First-principles data

Ni11CuIn2AlTe2 (No. 107) / r2SCAN meta-GGA (remark: the magnetic order is undecided) / total magnetic moment per formula unit 0.00 μB
MnPd3Ni12 (P4/mmm) / DFT (PBEsol) (remark: another spin order may be lower) / magnetic moment 11.91 μB/formula unit
HoTa4C5 (No. 166) / DFT (PBE) (remark: 4f moments left out) / total spin moment 0.00 μB per formula unit
magnesium germanium arsenide (MgGeAs2) (No. 33) / r2SCAN+rVV10 / net moment per formula unit 0.00 μB
Hf2Os3P (P63/mmc) / r2SCAN meta-GGA / total spin moment per formula unit 0.00 μB
Mn6C2O (No. 136) / DFT (PBEsol) (remark: another spin order may be lower) / net moment per formula unit 12.05 μB
BaVF6 (No. 148) / GAM (remark: doubtful; another spin order may be lower) / net moment m per formula unit 1.00 μ_B
InSn3Sb (R-3m) / r2SCAN+rVV10 / net moment 0.00 μB/formula unit
Li2SrCa2 (No. 139) / r2SCAN meta-GGA / total spin moment 0.00 μB per formula unit
LiSn2Se3 (No. 63) / r2SCAN+rVV10 / magnetic moment per formula unit 0.00 μB
GaSb2 (R3m) / r2SCAN+rVV10 / total magnetic moment 0.00 μB/formula unit
Ba2Ni3O5 (No. 65) / DFT (PBEsol) (remark: another spin order may be lower) / net magnetic moment 0.98 μB/formula unit